Simulation summary

## Sc2S3 (Fddd), nitrogen substitutional on sulfur
the study of a defect (r²SCAN, along one configuration coordinate) results
width of the defect's emission band at half its height, at 300 K: 0.42 eV
defect's Huang-Rhys factor: 17.4

## zinc-blende AlP (F-43m), Ni on Al's site
the study of a defect (r²SCAN, along one configuration coordinate) results
width of the defect's emission band at half its height, at 300 K: 0.25 eV
defect's Huang-Rhys factor: 5.3

## Ag2CdSiSe3S (Cm), nickel substitutional on silicon
the study of a defect (r²SCAN+rVV10, along one configuration coordinate) results
width of the defect's emission band at half its height, at 300 K: 0.16 eV

## Ra2SiS4 (Pnma), potassium substitutional on radium
the study of a defect (r²SCAN, along one configuration coordinate) results
width of the defect's emission band at half its height, at 300 K: 0.54 eV
defect's Huang-Rhys factor: 29.7